DFT results

PET-OMAD-S (machine-learned potential) gives CaCuPtGe<sub>2</sub> [I-4m2] a unit-cell volume of 177.4 Å³ and a number of atoms in the cell of 10.
PBEsol predicts that In<sub>2</sub>GaAs<sub>2</sub>Sb [P3m1] has a cell volume (Z = 1) of 170.1 Å³.
LDA predicts that 3C-SiC [F-43m] has a conventional cell volume of 81.48 Å³ and a number of formula units Z of 4.
r2SCAN+U gives NiCoCl4 [Imma] a conventional cell volume of 501.8 Å³ and a number of formula units Z of 4.